Calculated properties

| formula | symmetry | functional | remark | result |
|---|---|---|---|---|
| triclinic MgSb2SiTe6 | P-1, no. 2 | r2SCAN+rVV10 | - | volume of the conventional unit cell 1889 Å³; number of formula units Z 6 |
| hexagonal InBN2 | P-6m2, no. 187 | rVV10 | - | unit cell volume (4 atoms) 59.97 Å³ |
| cubic BaPt4Cd | F-43m, no. 216 | PET-MAD-S 1.6 (machine-learned potential) | - | unit cell volume (24 atoms) 468.7 Å³ |
| tetragonal ZnSn2CuO4 | P4mm, no. 99 | SevenNet-l3i5 (machine-learned potential) | - | cell volume V (Z = 1) 129.8 Å³ |
| trigonal La2CF2 | P-3m1, no. 164 | hybrid DFT (HSE06) | - | conventional cell volume 90.70 Å³; number of formula units Z 1 |
| rhombohedral ordered In0.6Ga0.2Al0.2As | R3m, no. 160 | DFT (PBEsol) | - | cell volume V (hexagonal axes) 779.4 Å³; number of atoms in the cell 30 |
| rhombohedral Hf4N3 | R3m, no. 160 | DFT (r2SCAN) | - | unit cell volume (hexagonal axes, Z = 3) 277.6 Å³; volume per atom 13.22 Å³ |
| ScBr2 | Fm-3m | DFT (PBE) | - | cell volume (12 atoms) 315.4 Å³ |
| hexagonal AuIrO2 | P63/mmc, no. 194 | HISS | - | cell volume V (8 atoms) 103.5 Å³; volume per atom 12.94 Å³ |
| 1T-MoTe2 | - | r2SCAN+rVV10 | - | volume of the conventional unit cell (3 atoms) 77.33 Å³; volume per atom 25.78 Å³ |
| MnPd2 | Immm | hybrid DFT (HSE06) | not the ground state | unit-cell volume 92.59 Å³; number of atoms in the cell 6; volume per atom 15.43 Å³ |
| monoclinic Li2SnPbBr6 | Pm, no. 6 | optB88-vdW | - | unit cell volume 317.3 Å³; number of formula units Z 1; volume per atom 31.73 Å³ |
| tetragonal CdHgZn2Se4 | P-42m, no. 111 | hybrid DFT (HSE06) | - | unit cell volume 208.3 Å³; number of formula units Z 1; volume per atom 26.04 Å³ |
| orthorhombic InGa2P3 | Cmc21, no. 36 | DFT (r2SCAN) | - | cell volume V (24 atoms) 527.1 Å³ |
| hexagonal ErAgSn | P63mc, no. 186 | DFT (r2SCAN) | - | volume of the conventional unit cell 139.1 Å³; number of atoms in the cell 6 |
| Ba2MgAl5Si2 | P-4m2 | DFT (r2SCAN) | - | unit cell volume (Z = 1) 230.1 Å³ |